Calculated properties

We ran r²SCAN+rVV10 with independent particles and HSE06's gap on trigonal HgIn2Se2 (P-3m1) and found that its independent-particle electronic dielectric constant is 8.36, its variation of the optical absorption onset with polarisation is 1.07 eV, its theoretical maximum solar cell efficiency for a film 500 nm thick is 28.6 % and its optical absorption coefficient α at 589 nm is 3.41 per μm.
When orthorhombic scandium oxybromide (ScOBr) (Pmmn) is calculated with r²SCAN with independent particles and HSE06's gap, the independent-particle electronic dielectric constant is 3.63, the ν_d is 30.3, the variation of the optical absorption onset with polarisation is 0.28 eV and the optical absorption coefficient α at 589 nm is 0.00 per μm.
We ran r²SCAN with independent particles and HSE06's gap on SrCaSi (Pnma) (gap: HSE06, wavelength: 589, thickness: 500) and found that its independent-particle electronic dielectric constant is 12.30.
We ran r²SCAN with independent particles and HSE06's gap on monoclinic K2Tl4(CO3)3 (Cm) (gap: HSE06, wavelength: 589, thickness: 500) and found that its independent-particle electronic dielectric constant is 3.43.
When orthorhombic HgCd2Br6 (C222) is calculated with r²SCAN+rVV10 with independent particles and HSE06's gap, the independent-particle electronic dielectric constant is 3.83, the ν_d is 14.9, the variation of the optical absorption onset with polarisation is 0.29 eV, the theoretical maximum solar cell efficiency for a film 500 nm thick is 3.3 % and the optical absorption coefficient α at 589 nm is 0.00 per μm.
When hexagonal boron sulfide (B2S3) (P-6c2) is calculated with r²SCAN+rVV10 with independent particles and HSE06's gap, the independent-particle electronic dielectric constant is 4.63, the ν_d is 7.7, the variation of the optical absorption onset with polarisation is 0.33 eV, the theoretical maximum solar cell efficiency for a film 500 nm thick is 7.3 % and the optical absorption coefficient α at 589 nm is 0.00 per μm.
We ran r²SCAN with independent particles and HSE06's gap on orthorhombic SbI2Cl (Immm) (gap: HSE06, wavelength: 589, thickness: 500) and found that its independent-particle electronic dielectric constant is 8.20.
We ran r²SCAN with independent particles and HSE06's gap on goethite (FeO(OH)) (Pnma) (gap: HSE06, wavelength: 589, thickness: 500) and found that its independent-particle electronic dielectric constant is 4.67.
When rhombohedral Ba2AsI (R-3m) is calculated with an independent-particle absorption spectrum (r²SCAN+rVV10, shifted to HSE06's gap), the independent-particle electronic dielectric constant is 5.70, the IPA birefringence Δn(0) in the static limit is 0.011, the long-wavelength refractive index (IPA) is 2.39, the variation of the optical absorption onset with polarisation is 0.08 eV and the computed energy of the absorption threshold above the fundamental gap is 0.02 eV.
When monoclinic tin sesquioxide (Sn2O3) (P2_1/c) is calculated with r²SCAN with independent particles and HSE06's gap, the independent-particle electronic dielectric constant is 4.82, the variation of the optical absorption onset with polarisation is 0.37 eV, the theoretical maximum solar cell efficiency for a film 500 nm thick is 6.7 % and the optical absorption coefficient α at 589 nm is 0.00 per μm.
We ran r²SCAN with independent particles and G0W0's gap on rhombohedral Ge2TeSe (R3m) (gap: G0W0, wavelength: 1064, thickness: 500) and found that its independent-particle electronic dielectric constant is 17.91.
We ran r²SCAN+rVV10 with independent particles and r²SCAN+rVV10's gap on NaMgSb (P4/nmm) and found that its independent-particle electronic dielectric constant is 8.49 and its variation of the optical absorption onset with polarisation is 0.35 eV.
When delafossite copper scandium oxide (R-3m) (gap: HSE06, wavelength: 589, thickness: 500) is calculated with r²SCAN+rVV10 with independent particles and HSE06's gap, the independent-particle electronic dielectric constant is 4.85.
When rhombohedral barium titanate is calculated with r²SCAN with independent particles and HSE06's gap, the independent-particle electronic dielectric constant is 4.87, the ν_d is 22.9, the variation of the optical absorption onset with polarisation is 0.01 eV and the optical absorption coefficient α at 589 nm is 0.00 per μm. Experiment gives BaTiO3 (P4mm) an electronic permittivity of 5.8 (from n squared).
We ran r²SCAN with independent particles and G0W0's gap on monoclinic Li3LaSbP (P2/m) and found that its independent-particle electronic dielectric constant is 11.41.
We ran r²SCAN+rVV10 with independent particles and HSE06's gap on Na2CuAs (Cmcm) (gap: HSE06, wavelength: 589, thickness: 500) and found that its independent-particle electronic dielectric constant is 9.06.